DFT results

Task: estimate the Boltzmann equation in PET-MAD, on a structure that the potential relaxed and DFT didn't result for AuIn5S8 (space group F-43m, #216) (temperature: 300).
Answer: mean width of the phonons, as a share of their frequency, at 300 K by the Boltzmann equation in a learned potential 9.67 %

Q: What does Boltzmann equation in PET-OMat, on a structure that the potential relaxed and DFT didn't give for Bi6NpO12 (space group R-3, #148) (temperature: 300)?
A: The mean width of the phonons, as a share of their frequency, at 300 K by the Boltzmann equation in a learned potential is 6.80 %, the share of the lattice thermal conductivity that is tunnelling between modes at 300 K by the Boltzmann equation in a learned potential is 37.00 %, the share of the heat-carrying phonons' scattering that is by four-phonon collisions at 300 K by the Boltzmann equation in a learned potential is 17.0 % and the free path beyond which half of the heat is carried at 300 K by the Boltzmann equation in a learned potential is 10.3 nm.

Q: What does Boltzmann equation in PET-OMat, on a structure that the potential relaxed and DFT didn't give for Gd2O5Zr (space group Cmcm, #63) (temperature: 300)?
A: The mean width of the phonons, as a share of their frequency, at 300 K by the Boltzmann equation in a learned potential is 2.34 %, the share of the lattice thermal conductivity that is tunnelling between modes at 300 K by the Boltzmann equation in a learned potential is 4.65 %, the share of the heat-carrying phonons' scattering that is by four-phonon collisions at 300 K by the Boltzmann equation in a learned potential is 4.9 % and the free path beyond which half of the heat is carried at 300 K by the Boltzmann equation in a learned potential is 51.2 nm.

Q: What does Boltzmann equation in PET-OMat, on a structure that the potential relaxed and DFT didn't give for CrMoO7V (space group P-1, #2) (temperature: 300, grain: 50)?
A: The mean width of the phonons, as a share of their frequency, at 300 K by the Boltzmann equation in a learned potential is 2.40 %, the share of the lattice thermal conductivity that is tunnelling between modes at 300 K by the Boltzmann equation in a learned potential is 13.03 %, the share of the heat-carrying phonons' scattering that is by four-phonon collisions at 300 K by the Boltzmann equation in a learned potential is 19.4 % and the free path beyond which half of the heat is carried at 300 K by the Boltzmann equation in a learned potential is 14.3 nm.